First-principles data

formula, symmetry, functional, polycrystalline longitudinal sound velocity [km/s], transverse wave speed cT in a polycrystalline solid [km/s], Debye temperature derived from elastic moduli [K]
LiMoOsAl, F-43m, PET-OMat-S (machine-learned potential), 5.638, 3.084, 425.2
orthorhombic NbInTlCsTe4, I222, PBEsol, 2.027, 0.987, 98.90
cubic Cs3SO4H, P-43m, SevenNet-0 (machine-learned potential), 2.876, 1.548, 175.8
monoclinic Au2SrBaSi4P6, Pm, HISS, 4.013, 2.206, 257.9